Calculated properties

compound  functional  remark  ΦBp [eV]
Fm-3m Au(110) on I23 Bi12SiO20(110)  r2SCAN+rVV10 with HSE06 band edges  this method failed a lab check: a barrier's change between two metals on one substrate  2.35
crystalline Rh3Pt/a-HfO2, with 7 O/nm² at the interface  r2SCAN with HSE06 band edges  a learned potential made the glass; doubtful  1.791